{"compound": "Mg2Sc2Ni", "space_group": "Fmmm", "method": "BLYP", "remark": "doubtful: the k-mesh, or the interpolation on it, may be too coarse", "cell volume V (20 atoms) [Å³]": 419.3}
{"compound": "K3Lu5O9", "space_group": "P-31m, no. 162", "method": "HSE06", "unit cell volume (34 atoms) [Å³]": 521.2}
{"compound": "Cs2K2ZnBi2", "space_group": "R-3m, no. 166", "method": "SevenNet-0 (machine-learned potential)", "unit cell volume (hexagonal axes, Z = 3) [Å³]": 1119, "volume per atom [Å³]": 53.28}
{"compound": "SnCl4", "space_group": "P2/c", "method": "PBE+D3(BJ)", "cell volume [Å³]": 274.8, "number of atoms in the cell": 10, "volume per atom [Å³]": 27.48}
{"compound": "MnFe3Si4", "space_group": "R3, no. 146", "method": "MACE-MPA-0 (machine-learned potential)", "volume of the conventional unit cell (hexagonal axes, 24 atoms) [Å³]": 264.5}
{"compound": "FeNi7", "space_group": "Fm-3m", "method": "EAM (force field)", "unit cell volume [Å³]": 351.2, "number of atoms in the cell": 32}
{"compound": "Mg3Y3IrPt2", "space_group": "P-62m, no. 189", "method": "r²SCAN", "cell volume V [Å³]": 189.3, "number of formula units Z": 1, "volume per atom [Å³]": 21.04}
{"compound": "CdHgS2", "space_group": "P3m1", "method": "PET-OMAD-S (machine-learned potential)", "volume of the conventional unit cell [Å³]": 100.1, "number of formula units Z": 1}